Simulation summary

Q: What does PBEsol give for rhombohedral N7 Ti2 W3 Zr2 in R3m?
A: The formation energy per atom is -1.09 eV per atom.

Task: estimate the r2SCAN result for tetragonal In2 Pd2 Sr1 in P4/nmm.
Answer: formation energy per atom -0.69 eV per atom

Task: estimate the r2SCAN result for tetragonal Ru5 Y1 Zr4 in P4/mmm.
Answer: formation energy per atom -0.66 eV per atom

Task: estimate the rev-vdW-DF2 result for α-GaF3.
Answer: formation energy per atom -2.68 eV per atom
Measurements on GaF3 (R-3c) find a formation enthalpy of -278 kcal/mol, or -3.01 eV/atom (single crystal, 298 K).

Q: What does r2SCAN give for monoclinic Cd1 Cu2 S3 Se1 Si1 in Cm?
A: The formation energy per atom is -0.59 eV per atom.

Task: estimate the r2SCAN result for monoclinic Na2 Pd2 Se4 U1 in C2/m.
Answer: formation energy per atom -1.06 eV per atom

Q: What does SCAN give for BeCd3S2Te2 in R3m (remark: doubtful: it includes the strain energy of another functional's geometry)?
A: The formation energy per atom is -0.60 eV per atom.

Q: What does rSCAN give for rhombohedral In1 S2 Sc1 in R-3m (remark: doubtful: it includes the strain energy of another functional's geometry)?
A: The formation energy per atom is -1.53 eV per atom.

Q: What does r2SCAN give for orthorhombic Ir1 Mn1 Ni1 Sn1 V4 in Pmmm?
A: The formation energy per atom is -0.26 eV per atom.

Task: estimate the r2SCAN result for orthorhombic Al1 Ca1 In1 in Pnma.
Answer: formation energy per atom -0.43 eV per atom

Q: What does r2SCAN+U give for monoclinic NaNiO2?
A: The formation energy per atom is -1.36 eV per atom.

Q: What does r2SCAN give for chalcopyrite-type LiPN2?
A: The formation energy per atom is -0.96 eV per atom.

Q: What does SevenNet-0 (machine-learned potential) give for monoclinic Co1 Ir1 Sb2 Te2 in P21?
A: The formation energy per atom is -0.34 eV per atom.

Task: estimate the PBEsol result for Hf2CoZnGe2 in P3m1.
Answer: formation energy per atom -0.53 eV per atom

Q: What does r2SCAN give for tetragonal Hf3 Te1 in I-4?
A: The formation energy per atom is -0.40 eV per atom.

Q: What does LDA give for orthorhombic P2 Ru3 Ti1 in Pmc21 (remark: doubtful: it includes the strain energy of another functional's geometry)?
A: The formation energy per atom is -0.82 eV per atom.

Task: estimate the r2SCAN result for trigonal Na1 Pt2 Se3 in P-3m1.
Answer: formation energy per atom -0.68 eV per atom

Q: What does HSE06 give for orthorhombic Nb1 O7 Pr2 Sc1 in Imma?
A: The formation energy per atom is -3.37 eV per atom.

Q: What does r2SCAN give for Sc5Pd6Ag in Immm?
A: The formation energy per atom is -0.83 eV per atom.

Task: estimate the r2SCAN result for orthorhombic Cu2 O3 in Fdd2.
Answer: formation energy per atom -0.55 eV per atom

Task: estimate the r2SCAN result for ScMg2Zr in P4/mmm.
Answer: formation energy per atom 0.03 eV per atom

Q: What does r2SCAN give for monoclinic Ge2 Ir1 O48 Si21 in C2?
A: The formation energy per atom is -2.77 eV per atom.

Q: What does r2SCAN give for hexagonal Ga1 Pt1 Ta1 in P63/mmc?
A: The formation energy per atom is -0.56 eV per atom.

Task: estimate the PBEsol result for cubic F6 W1 Yb1 in Fm-3m.
Answer: formation energy per atom -2.81 eV per atom